crystal  symmetry  system  theory  result
Co2CrV3(PO4)6  P1  -  r²SCAN+U  elastic modulus c45 -13.5 GPa; elastic modulus c46 5.5 GPa; elastic modulus c56 11.2 GPa
Mo₃S₄Se₂  Cm  on the lattice of Hf3S4Se2  vdW-DF-cx  total magnetic moment per atom 0.1 Bohr magnetons per atom
Ga₃AlN₃P  R3m  Cm order with 50% unlike pairs  DFT-r2SCAN  relative energy E_rel (reference: R3m ordering) 0.002 meV atom⁻¹
Mn2B  I4/mcm  -  CHGNet 0.3.0 (machine-learned potential)  lowest zone-center optical phonon frequency (negative if imaginary) -272.8 1/cm